First-principles data

Formula & Symmetry & Theory & Result \\
\hline
triclinic HgAl2TeSe3 & P1 & r²SCAN + SOC & valence spin splitting 4 meV; valence spin splitting coefficient α 0.21 eV Å; conduction spin splitting 5 meV; conduction spin splitting coefficient α 0.28 eV Å \\
monoclinic TlCeO(PO4) & C2/c & r²SCAN + SOC & valence spin splitting 0.00 meV; valence spin splitting coefficient α 0.00 eV Å; conduction spin splitting 0.00 meV; conduction spin splitting coefficient α 0.00 eV Å \\
rhombohedral Sr4N2IF & R-3m & r²SCAN + SOC & valence spin splitting 0.00 meV; valence spin splitting coefficient α 0.00 eV Å; conduction spin splitting 0.00 meV; conduction spin splitting coefficient α 0.00 eV Å \\
SnIrS & P21/c & r²SCAN + SOC & valence spin splitting 0.00 meV; valence spin splitting coefficient α 0.00 eV Å; conduction spin splitting 0.00 meV; conduction spin splitting coefficient α 0.00 eV Å \\
orthorhombic Na2UO4 & Pbam & r²SCAN + SOC & valence spin splitting 0.00 meV; valence spin splitting coefficient α 0.00 eV Å; conduction spin splitting 0.00 meV; conduction spin splitting coefficient α 0.00 eV Å \\
tetragonal AgAlSiSe4 & I-4 & r²SCAN + SOC & valence spin splitting 22 meV; conduction spin splitting 0.00 meV \\
Hg2Ta2O7 & Fd-3m & r²SCAN + SOC & valence spin splitting 0.00 meV; valence spin splitting coefficient α 0.00 eV Å; conduction spin splitting 0.00 meV; conduction spin splitting coefficient α 0.00 eV Å \\
orthorhombic BiInTe & Pnma & r²SCAN + SOC & valence spin splitting 0.00 meV; valence spin splitting coefficient α 0.00 eV Å; conduction spin splitting 0.00 meV; conduction spin splitting coefficient α 0.00 eV Å \\